Computed values

r2SCAN+rVV10 gives amorphous Ge46S40Te14 (remark: a learned potential made the glass) a density of 4.094 g/cm³, a Young's modulus of 29.9 GPa, a mean coordination of 2.89, a mean bond length of 2.440 Å and a formation energy of -0.123 eV/atom.
r²SCAN predicts that GdIr (Cmcm, No. 63) has a density of 13.25 g/cm³, a cohesive energy of 6.32 eV/atom and a states at Fermi level of 0.21 per eV per atom.
r2SCAN+rVV10 predicts that As2Ca2Zn (Pm, No. 6) has a density of 4.29 g/cm³, an energy above competing phases of 24 meV/atom and a cohesive energy of 3.59 eV/atom.
r2SCAN+U gives Mg12FeO13 (R-3) a density of 3.79 g/cm³ and an energy above competing phases of 5 meV/atom.